r²SCAN+rVV10 predicts that RbKLiP (rubidium potassium lithium phosphide) (#164) has a volume of the unit cell of 230.4 Å³ and a number of atoms in the cell of 8.

r²SCAN+SOC predicts that Ti5Si (titanium silicide) (#65) has a volume of the unit cell (12 atoms) of 193.5 Å³ and a volume per atom of 16.12 Å³.

DFT-HSE06 gives intermetallic Mo3Pt2Cu3 (#155) a volume of the unit cell (hexagonal axes) of 345.7 Å³ and a number of atoms in the cell of 24.

DFT-PBEsol gives MgNb2C (magnesium niobium carbide) (#166) a volume of the unit cell (hexagonal axes) of 188.7 Å³ and a number of formula units Z of 3.

r²SCANh predicts that hexagonal La2O3 has a volume of the unit cell of 81.90 Å³ and a number of formula units Z of 1.

HSEsol gives CsRbS (cesium rubidium sulfide) (#194) a volume of the unit cell of 207.2 Å³ and a number of atoms in the cell of 6.

DFT-r2SCAN gives intermetallic TbPtAl2 (#63) a volume of the unit cell (16 atoms) of 305.3 Å³.

DFT-r2SCAN predicts that Li2Ca4Si4O13 (#2) has a volume of the unit cell (23 atoms) of 299.2 Å³.